AuGaTe2 in I-42d was studied in PET-OMat-S+D3(BJ) (machine-learned potential), where its unit cell volume equals 477.9 Å³ and its number of atoms in the cell equals 16.

Co2 Cr1 Ir1 in Amm2 was studied in r²SCAN, where its unit-cell volume equals 196.8 Å³, its number of formula units Z equals 4 and its volume per atom equals 12.30 Å³.

Within HSE06, Tl5Br4I in C2/m is found to have a volume of the unit cell (20 atoms) of 795.0 Å³.

Si5 Sn1 in I4̄m2 was studied in GFN1-xTB (tight binding), where its cell volume V (12 atoms) equals 280.8 Å³ and its volume per atom equals 23.40 Å³.

Within MACE-MPA-0 (machine-learned potential), Ge1 Hf1 La1 in Fmmm is found to have a unit cell volume (Z = 8) of 607.6 Å³.

Within HISS, Co4 Cu1 Fe1 Pd1 Pt5 in Pm (remark: doubtful: the cell isn't fully relaxed) is found to have a volume of the conventional unit cell (Z = 1) of 169.8 Å³ and a volume per atom of 14.15 Å³.

Cd6 S5 Te1 in P3m1 was studied in r²SCAN, where its conventional cell volume (Z = 1) equals 322.6 Å³.

Within HSE06, Co1 Ge2 Ir1 in Pmc2₁ is found to have a volume of the unit cell of 110.1 Å³, a number of formula units Z of 2 and a volume per atom of 13.76 Å³.